DFT results

When ScZr14Ti (Amm2) is calculated with r2SCAN, the states at the Fermi level is 1.18 per eV per atom. We ran r2SCAN on damiaoite (PtIn2) and found that its states at the Fermi level is 0.37 per eV per atom. We ran r2SCAN on tetragonal Mn3Pd12Te (P4/mmm) and found that its states at the Fermi level is 0.69 per eV per atom. When tetragonal Ni21Zn2B20 (I4/mmm) is calculated with r2SCAN, the states at the Fermi level is 0.27 per eV per atom. When Rb3CdPb4 (Pmmn) is calculated with r2SCAN, the states at the Fermi level is 0.32 per eV per atom. When orthorhombic Sc3Zn2Sn (Cmmm) is calculated with r2SCAN, the states at the Fermi level is 0.56 per eV per atom. We ran r2SCAN on tetragonal La2IrPdC (P4/mmm) and found that its states at the Fermi level is 0.39 per eV per atom. When tetragonal Y2MgPt4Ga3 (P-4m2) is calculated with r2SCAN, the states at the Fermi level is 0.40 per eV per atom. We ran r2SCAN+rVV10 on tetragonal BiUTe (P4/nmm) and found that its states at the Fermi level is 0.56 per eV per atom. When MoPd12Ga3 (P4/mmm) is calculated with r2SCAN, the states at the Fermi level is 0.58 per eV per atom. We ran r2SCAN on orthorhombic ScWB3 (Cmcm) and found that its states at the Fermi level is 0.16 per eV per atom. We ran r2SCAN on hexagonal HfZn5 (P-62m) and found that its states at the Fermi level is 0.32 per eV per atom. When Mg2ZrPt3 (P4/mmm) is calculated with r2SCAN, the states at the Fermi level is 0.35 per eV per atom. When hexagonal Ti5Zn (P-62m) is calculated with r2SCAN, the states at the Fermi level is 0.49 per eV per atom. When Sc2HfN2 (R-3m) is calculated with r2SCAN, the states at the Fermi level is 0.37 per eV per atom. We ran r2SCAN+U on triclinic Ni3Mn2Sb(PO4)6 (P1) and found that its states at the Fermi level is 0.045 per eV per atom. When Sr2AuGe2 (C2/m) is calculated with r2SCAN, the states at the Fermi level is 0.44 per eV per atom. When monoclinic La2MgRu2 (C2/c) is calculated with r2SCAN, the states at the Fermi level is 0.25 per eV per atom. When Ti5CO2N2 (R-3m) is calculated with r2SCAN, the states at the Fermi level is 0.51 per eV per atom. When tetragonal Mn3FePt12 (P4/mmm) is calculated with r2SCAN, the states at the Fermi level is 0.71 per eV per atom. When orthorhombic Sc2TiNiCu2Al3 (Amm2) is calculated with r2SCAN, the states at the Fermi level is 0.49 per eV per atom. We ran r2SCAN on tetragonal Fe2NiB2 (P4/mbm) and found that its states at the Fermi level is 0.45 per eV per atom. When monoclinic Sr2In2Bi2P (C2/m) is calculated with r2SCAN+rVV10, the states at the Fermi level is 0.27 per eV per atom. We ran r2SCAN on cubic ZrMnCu4 (F-43m) and found that its states at the Fermi level is 0.68 per eV per atom.